Sr6YAl(BO3)6 (R-3) by r²SCANh -> mean atomic volume 12 Å³/atom
Li2GaBTe4 (No. 82) by r²SCAN -> mean atomic volume 27 Å³/atom
CaFeO2 (No. 12) by PBEsol+DMFT at 600 K, paramagnetic -> largest equal-time local moment ⟨m_z²⟩^(1/2) from dynamical mean-field theory (DMFT) 3.89 μ_B, DMFT long-time local moment along one axis in the paramagnetic state, maximum over sites 3.87 μ_B, paramagnetic bandgap Eg calculated with DMFT 3.2 eV
elpasolite Cs2NaBiF6 (Fm-3m) by r²SCAN shifted to the HSE06 gap + SOC -> static index of refraction (electronic only) 1.61, high-frequency dielectric constant ε∞ 2.59, refractive index n (λ = 589 nm) 1.63, Vd 40, threshold energy for direct absorption of 1 per micrometer 5.56 eV, calculated E_onset − Eg 0.34 eV
TaBeB (No. 187) by r²SCAN, from the Fermi surface -> mean free-carrier plasma frequency ωpl 1.71 eV
Ta2PtBe2 (P4/mbm), (210) surface by r²SCAN -> work function φ 4.8 eV
Ca3EuBr8 (No. 166) by r²SCAN+rVV10 -> CBM effective mass 0.84 m₀
Be2GeSiAs4 (No. 82) by r²SCAN (remark: signs depend on the cell's orientation) -> linear electro-optic coefficient r63 -1.33 pm/V, linear electro-optic coefficient r41 -1.19 pm/V, linear electro-optic coefficient r13 -0.02 pm/V, linear electro-optic coefficient r51 0.02 pm/V